Computed values

Task: estimate the r2SCAN+rVV10 with HSE06 band edges result for Cmcm BaZnOS(010) on Amm2 BaTiO3(100).
Answer: valence offset (film less substrate) 0.864 eV and conduction offset (film less substrate) 0.727 eV

Task: estimate the r2SCAN+rVV10 with HSE06 band edges result for an I4₁/amd TiO₂(112)/Pnma Sb₂Se₃(100) heterostructure.
Answer: valence offset (film less substrate) -2.80 eV and conduction offset (film less substrate) -0.55 eV
Measurements on the interface of TiO2 with Sb2Se3 find a conduction band offset of 0.74 eV (Sb2Se3's edge is the higher, film, from valence band offset and separately derived band gaps, HAXPES Kraut method).

Task: estimate the r2SCAN+rVV10 with HSE06 band edges result for P63/mmc MoSe2(0001) on P3121 Se(10-10).
Answer: valence offset (film less substrate) 0.0411 eV and conduction offset (film less substrate) -0.133 eV

Task: estimate the r2SCAN+rVV10 with HSE06 band edges result for a P6₃/mmc WS₂(0001)/R3̄ In₆WO₁₂(0001) heterostructure.
Answer: valence offset (film less substrate) 2.41 eV and conduction offset (film less substrate) 0.19 eV

Q: What does r2SCAN+rVV10 with HSE06 band edges give for an Ia3̄ Y₂O₃(110)/F4̄3m BN(110) heterostructure?
A: The valence offset (film less substrate) is -1.24 eV and the conduction offset (film less substrate) is -1.36 eV.

Q: What does r2SCAN+rVV10 with HSE06 band edges give for a C2/c Nb₂O₅(100)/P4₂/mnm ZnF₂(101) heterostructure?
A: The valence offset (film less substrate) is 1.13 eV and the conduction offset (film less substrate) is -0.912 eV.

Task: estimate the r2SCAN+rVV10 with HSE06 band edges result for a F4̄3m TiPtSn(100)/P4/nmm BiOF(001) heterostructure.
Answer: valence offset (film less substrate) 3.22 eV and conduction offset (film less substrate) 0.226 eV

Task: estimate the r2SCAN+rVV10 with HSE06 band edges result for a Pmn2₁ Cu₂MgSiS₄(110)/R3̄m B₆P(0001) heterostructure.
Answer: valence offset (film less substrate) -0.49 eV and conduction offset (film less substrate) -0.59 eV

Task: estimate the r2SCAN+rVV10 with HSE06 band edges result for a P4₂/nmc ZrO₂(001)/P4̄3m Cu₃TaSe₄(100) heterostructure.
Answer: valence offset (film less substrate) -3.83 eV and conduction offset (film less substrate) -0.53 eV

Task: estimate the r2SCAN+rVV10 with HSE06 band edges result for an I4mm Pb₂ZrTiO₆(100) [perovskite (110)]/P31c Ge₃N₄(101̄0) heterostructure.
Answer: valence offset (film less substrate) -1.07 eV

Task: estimate the r2SCAN+rVV10 with HSE06 band edges result for a R3̄m SrCN₂(011̄2)/I4/mmm XeF₂(101) heterostructure.
Answer: valence offset (film less substrate) 2.68 eV and conduction offset (film less substrate) 3.21 eV

Task: estimate the r2SCAN+rVV10 with HSE06 band edges result for Fd-3m Si(110) on F-43m ZrCoBi(110).
Answer: valence offset (film less substrate) 0.422 eV and conduction offset (film less substrate) 0.242 eV

Q: What does r2SCAN+rVV10 with HSE06 band edges give for a P3̄m1 BaMg₂P₂(101̄1)/R3̄m Sr₃P₂O₈(011̄5) heterostructure?
A: The valence offset (film less substrate) is 3.95 eV and the conduction offset (film less substrate) is -1.83 eV.

Q: What does r2SCAN+rVV10 with HSE06 band edges give for a R3̄m Ca₂PI(101̄1)/I4̄2d CuInS₂(110) heterostructure?
A: The valence offset (film less substrate) is 0.0623 eV and the conduction offset (film less substrate) is 1.20 eV.

Task: estimate the r2SCAN+rVV10 with HSE06 band edges result for a F4̄3m CdS(110)/I4̄2d CuGaSe₂(101) heterostructure.
Answer: valence offset (film less substrate) -0.816 eV and conduction offset (film less substrate) -0.0697 eV
Measurements on the interface of CdS with CuGaSe2 (chalcopyrite) find a valence band offset of 0.9 eV (in size, XPS).

Q: What does r2SCAN+rVV10 with HSE06 band edges give for a Pnma Ca₂SiO₄(010)/C2/c Ta₂O₅(100) heterostructure?
A: The valence offset (film less substrate) is 0.52 eV and the conduction offset (film less substrate) is 1.76 eV.